In1 S3 Zr2 in #164 by PET-OMat-S (machine-learned potential) => unit cell volume (Z = 1) 133.6 Å³
Ba1 Nb2 O6 Sr1 in #123 by DFT (LDA) => unit-cell volume (10 atoms) 130.0 Å³